A neutral N interstitial ($\mathrm{N_{i}}$) in Ca-Pd-In compound CaPdIn$_{5}$ (P4/mmm) (supercell of 28 atoms) was studied in DFT-PBEsol, where its density of states within about 0.4 eV of the Fermi level equals 0.372 states/eV per atom. Within vdW-DF3-opt2, Sc substituting for Ca (next to 4 Ca and 12 Pt) in Ca3Pt8In (Cm) (1 in 9) is found to have a density of states within about 0.4 eV of the Fermi level of 0.501 states/eV per atom. Within hybrid DFT (HSE06), a neutral As vacancy ($\mathrm{V_{As}}$) in MgAg$_{2}$AsS$_{4}$ (I$\bar{4}$) (supercell of 32 atoms) is found to have a density of states within about 0.4 eV of the Fermi level of 0.227 states/eV per atom. La substituting for Y in Y3Sc2Sb3 (P63/mcm) (16.7% La) was studied in DFT (r2SCAN), where its density of states within about 0.4 eV of the Fermi level equals 0.802 states/eV per atom.